r2SCAN with HSE06 band edges gives Pt_Zr in O2Zr [Pca21] a spectral width of the emission at T = 300 K (h⁺ capture, initial q = -1) of 0.70 eV.
GW (G0W0@HSE06) gives MgSnBr6 [R-3] a calculated lowest direct band-gap energy E_dir of 3.198 eV.
r2SCAN gives Ag2Au4Ga [C2/m] an interband part of Im ε(ω) at a photon energy of 0.5 eV of 73, an interband part of Im ε(ω) at a photon energy of 0.75 eV of 64, an interband part of Im ε(ω) at a photon energy of 1 eV of 46, an interband part of Im ε(ω) at a photon energy of 1.25 eV of 38, an interband part of Im ε(ω) at a photon energy of 1.5 eV of 24 and an interband part of Im ε(ω) at a photon energy of 2 eV of 12.
r2SCAN predicts that C18Mn13Y10 [I-43m] has a B0 of 142 GPa.
r2SCAN gives PrMg2 [Fd-3m] a praseodymium 5d occupation number per atom of 2.8 and an occupied Pr 5d band center relative to the Fermi level of -1.12 eV.
r2SCAN predicts that Eu2F8Rb [C2/m] has an average phonon frequency of the Rb atoms of 82 1/cm, an average phonon frequency of the Eu atoms of 146 1/cm and an average phonon frequency of the F atoms of 252 1/cm.
r2SCAN+rVV10 gives amorphous Al2O3-Y2O3-HfO2 (33.6 mol% Al2O3 and 26.4 mol% Y2O3, balance HfO2) (remark: a learned potential made the glass; this method failed its lab check; its conductivities tend to be low) an Allen-Feldman thermal conductivity at 100 K of 0.407 W m⁻¹ K⁻¹, an Allen-Feldman thermal conductivity at 150 K of 0.585 W m⁻¹ K⁻¹, an Allen-Feldman thermal conductivity at 200 K of 0.718 W m⁻¹ K⁻¹, an Allen-Feldman thermal conductivity at 250 K of 0.815 W m⁻¹ K⁻¹, an Allen-Feldman thermal conductivity at 400 K of 0.975 W m⁻¹ K⁻¹ and an Allen-Feldman thermal conductivity at 500 K of 1.03 W m⁻¹ K⁻¹.
r2SCAN+rVV10 predicts that Bi3Pr5 [P63/mcm] (remark: metallic, and in good metals electrons carry most of the heat) has a bulk modulus divided by modulus of rigidity of 1.89, a longitudinal wave velocity of 3.45 km/s, a shear wave velocity of 1.92 km/s, an average sound velocity of 2.14 km/s, a Debye characteristic temperature of 200 K and a minimum lattice thermal conductivity κ_min of 0.40 W m⁻¹ K⁻¹.